First-principles data

We ran r2SCAN+D4 on CaZnOS (P6_3mc) and found that its cell volume V is 136.6 Å³ and its number of formula units Z is 2.

We ran GFN1-xTB (tight binding) on SiC (P-6m2) and found that its cell volume V is 63.87 Å³, its number of formula units Z is 2 and its volume per atom is 15.97 Å³.

We ran SevenNet-l3i5 (machine-learned potential) on KVS2O8 (C2/m) and found that its cell volume V (Z = 2) is 353.6 Å³.

We ran HSE06 on AgHg2GaS4 (I-42m) and found that its cell volume V (16 atoms) is 381.0 Å³.